{"compound": "monoclinic C10H10Cl2Cr2N2O6", "space_group": "P21/c", "method": "r2SCAN+rVV10", "unit cell volume (Z = 2) [Å³]": 716.2, "volume per atom [Å³]": 11.19}
{"compound": "Ga2Al5P4As3", "space_group": "R3m", "method": "hybrid DFT (HSE06)", "unit cell volume (hexagonal axes) [Å³]": 900.7, "number of formula units Z": 3}
{"compound": "tetragonal TiSrO3", "space_group": "P4mm", "method": "DFT (PBEsol)", "unit cell volume (5 atoms) [Å³]": 59.21, "volume per atom [Å³]": 11.84}
{"compound": "monoclinic Pd13Ni3Te2", "space_group": "C2/m", "method": "DFT (PBEsol)", "unit cell volume (36 atoms) [Å³]": 527.4, "volume per atom [Å³]": 14.65}
{"compound": "rhombohedral Ga2In5N7", "space_group": "R3m", "method": "DFT (r2SCAN)", "unit cell volume (hexagonal axes, 42 atoms) [Å³]": 604.2}
{"compound": "Ru3CuGa4", "space_group": "R-3m", "method": "MACE-MPA-0 (machine-learned potential)", "unit cell volume (hexagonal axes) [Å³]": 331.5, "number of formula units Z": 3}
{"compound": "trigonal Nb3Zr3C4", "space_group": "P3m1", "method": "DFT (PBEsol)", "unit cell volume (10 atoms) [Å³]": 140.9}
{"compound": "Pt3GeO8", "space_group": "C2/m", "method": "hybrid DFT (HSE06)", "unit cell volume [Å³]": 247.0, "number of atoms in the cell": 24, "volume per atom [Å³]": 10.29}
{"compound": "monoclinic Zr2Li3NaSe6", "space_group": "C2", "method": "DFT (r2SCAN)", "unit cell volume [Å³]": 519.6, "number of formula units Z": 2}
{"compound": "tetragonal AlY4Mg3", "space_group": "P4/mmm", "method": "rSCAN", "unit cell volume (Z = 1) [Å³]": 211.4}
{"compound": "rhombohedral ZnCd2CaSe4", "space_group": "R3m", "method": "DFT (PBEsol)", "unit cell volume (hexagonal axes, 24 atoms) [Å³]": 672.3}
{"compound": "tetragonal HfBaN2", "space_group": "P4/nmm", "method": "PET-OMat-S (machine-learned potential)", "unit cell volume [Å³]": 146.0, "number of formula units Z": 2}
{"compound": "tetragonal Zn4CsPAs2", "space_group": "P4/mmm", "method": "DFT (PBEsol)", "unit cell volume [Å³]": 174.5, "number of atoms in the cell": 8}
{"compound": "orthorhombic SrTe2O6", "space_group": "Cmcm", "method": "DFT (r2SCAN)", "unit cell volume (Z = 4) [Å³]": 505.5}
{"compound": "rhombohedral CdZnC2O6", "space_group": "R-3", "method": "DFT (PBE)", "unit cell volume (hexagonal axes) [Å³]": 326.3, "number of atoms in the cell": 30}
{"compound": "monoclinic Zr6MoTi2N3", "space_group": "C2/m", "method": "hybrid DFT (HSE06)", "unit cell volume (Z = 2) [Å³]": 400.6}